orthorhombic TiHf$_2$O$_5$ [Cmc2$_1$] was studied in r²SCAN, where its volume of the conventional unit cell equals 437.0 Å³, its number of atoms in the cell equals 32 and its volume per atom equals 13.66 Å³.

Within r2SCAN+rVV10, monoclinic ReBaO$_3$Cl$_3$ [Cc] is found to have a cell volume V (Z = 4) of 690.9 Å³ and a volume per atom of 21.59 Å³.